First-principles data

potassium sodium cadmium hydride KNa$_2$CdH$_5$ (#71); r²SCAN; conventional cell volume 263.8 Å³; number of formula units Z 2
Y-Cu-Ga-Al compound Y$_3$CuGa$_2$Al$_3$ (#189); PBEsol; unit cell volume 173.6 Å³; number of formula units Z 1
2H-MoTe$_2$ (#194); r2SCAN+rVV10; unit-cell volume (Z = 2) 154.1 Å³; volume per atom 25.68 Å³
alpha-SrSiO3 (C2/c); r2SCAN+rVV10; unit cell volume 883.8 Å³; number of atoms in the cell 60